{"compound": "TbScPd", "space_group": "I4_1/amd", "method": "DFT-r2SCAN", "unit cell volume (Z = 16) [Å³]": 1066, "volume per atom [Å³]": 22.21}
{"compound": "Zr4CN", "space_group": "Cmmm", "method": "TM", "unit cell volume [Å³]": 197.9, "number of formula units Z": 2}
{"compound": "TaNb3N", "space_group": "P2/m", "method": "DFT-r2SCAN", "unit cell volume (Z = 1) [Å³]": 78.00}
{"compound": "CsKNaScF6", "space_group": "Pmmm", "method": "DFT-PBE", "unit cell volume [Å³]": 172.5, "number of formula units Z": 1}
{"compound": "hexagonal GeO2", "method": "DFT-r2SCAN", "unit cell volume [Å³]": 122.3, "number of formula units Z": 3}
{"compound": "Cd2GeSe4", "space_group": "I-4", "method": "DFT-PBEsol", "unit cell volume [Å³]": 362.5, "number of atoms in the cell": 14}
{"compound": "CdSbP", "space_group": "C2", "method": "r²SCANh", "unit cell volume (Z = 4) [Å³]": 320.4, "volume per atom [Å³]": 26.70}
{"compound": "Ca2AlNO2", "space_group": "Cmc21", "method": "PBE0", "unit cell volume [Å³]": 351.9, "number of atoms in the cell": 24, "volume per atom [Å³]": 14.66}
{"compound": "K2NaRhI4Br2", "space_group": "C2/m", "method": "MACE-MPA-0+D3(BJ) (machine-learned potential)", "unit cell volume [Å³]": 685.5, "number of atoms in the cell": 20}
{"compound": "K2EuSiSe5", "space_group": "P21/c", "method": "DFT-PBEsol", "unit cell volume (36 atoms) [Å³]": 983.9}
{"compound": "Sr3NiZn2Sb4", "space_group": "R-3m", "method": "DFT-r2SCAN", "unit cell volume (hexagonal axes) [Å³]": 827.4, "number of atoms in the cell": 30, "volume per atom [Å³]": 27.58}
{"compound": "Y5AuZn4", "space_group": "P4/mmm", "method": "DFT-r2SCAN", "unit cell volume (Z = 1) [Å³]": 227.1, "volume per atom [Å³]": 22.71}
{"compound": "ZnTaNi2", "space_group": "P4/mmm", "method": "DFT-PBEsol", "unit cell volume [Å³]": 50.73, "number of atoms in the cell": 4}
{"compound": "YMo2N3", "space_group": "Cmmm", "method": "DFT-r2SCAN", "unit cell volume [Å³]": 152.2, "number of atoms in the cell": 12, "volume per atom [Å³]": 12.68}
{"compound": "YSc4AlN6", "space_group": "Cm", "method": "MACE-MPA-0 (machine-learned potential)", "unit cell volume (Z = 2) [Å³]": 280.1, "volume per atom [Å³]": 11.67}
{"compound": "Cs2TeCl4Br2", "space_group": "I4/mmm", "method": "DFT-PBEsol", "unit cell volume [Å³]": 595.1, "number of formula units Z": 2}